Calculated properties

| Crystal | Symmetry | Functional | Fraction of the lattice thermal conductivity from wave-like tunneling at 300 K in r2SCAN with a Hubbard U correction [%] | Mode-averaged phonon linewidth normalized by frequency at 300 K in r2SCAN with a Hubbard U correction [%] |
|---|---|---|---|---|
| triclinic CrAgO$_4$ | No. 2 | Boltzmann equation in r2SCAN+U | 11 | 3.2 |